| Crystal | Space group | Case | Method | Remark | Result | expt. |
|---|---|---|---|---|---|---|
| CdZn5S4Te2 | Cm | - | DFT (r2SCAN) | doubtful | average ε$_{∞}$ 6.255; n$_{avg}$ (long-wavelength limit, mean over directions) 2.501 | - |
| As$_{2}$TeSe$_{2}$ | R$\bar{3}$m | hole-type charge carriers | r2SCAN + SOC | The undoped crystal's own electrons and holes change the coefficient by 10 μV/K or more up to 10¹⁹ per cm³ at 600 K and up to 10²⁰ at 900 K, and the second set's often at heavier doping and lower temperature too. Those values, of which some even have their sign reversed, hang on the gap, and on giving electrons and holes the same relaxation time. r2SCAN usually makes a gap too narrow. HSE06 gives these bands a gap of 0.52 eV | maximum power factor per unit relaxation time (PF/τ) at 300 K 19 ×10¹⁰ W/(m K² s); maximum power factor per unit relaxation time (PF/τ) at 600 K 53 ×10¹⁰ W/(m K² s); maximum power factor per unit relaxation time (PF/τ) at 900 K 94 ×10¹⁰ W/(m K² s) | - |
| Tl$_{2}$Ge$_{2}$S$_{5}$ | C2/c | - | r2SCAN+rVV10 | - | distance to the convex hull 0.0 meV atom⁻¹; cohesive energy 3.62 eV per atom; theoretical density 5.06 g/cm³; spin-orbit-corrected formation energy per atom -0.451 eV per atom | Tl2Ge2S5 (monoclinic): density = 4.96 g/cm³ (directly measured density) |
| C3H6O | P21/c | at 1.5 GPa | HSE06+D3(BJ) | - | theoretical min. direct gap 5.264 eV; hole effective mass (harmonic mean over directions) 5.027 mₑ | - |
| AlGaP$_{2}$ | P$\bar{4}$m2 | +3% [100] uniaxial strain, lateral dimensions fixed | PET-OMat-S (machine-learned potential) | - | strain energy E$_{s}$ 8.392 meV atom⁻¹; uniaxial stress (+ tensile, − compressive) 4.195 GPa | - |
| Fe$_{5}$Pt$_{6}$Co | Cmmm | pressure: 5 GPa | PBEsol+DMFT | - | maximum dynamically screened moment of a d shell in the paramagnetic state 2.553 μ_B; instantaneous d-shell moment (maximum over sites) 2.797 μ_B | - |
| InSc$_{2}$Sb | I$\bar{4}$m2 | - | DFT (r2SCAN) | - | theoretical E$_{g}$^SOC 0.00 eV | - |
| P-3m1 SrMg2As2(0001) on R-3m Ba2NF(10-14), fit 2 | - | - | r2SCAN+rVV10 with HSE06 band edges | - | valence band offset of SrMg$_{2}$As$_{2}$ with respect to Ba$_{2}$NF 0.290 eV; conduction band offset of SrMg$_{2}$As$_{2}$ with respect to Ba$_{2}$NF 0.309 eV | - |